Computed values

Compound & Symmetry & Functional & Result \\
\hline
YCCl & C2/m & rev-vdW-DF2 & cell volume 236.4 Å³; number of formula units Z 4; volume per atom 19.70 Å³ \\
BiNi4P3Te4 & P3m1, #156 & r2SCAN+rVV10 & cell volume 237.7 Å³; number of formula units Z 1 \\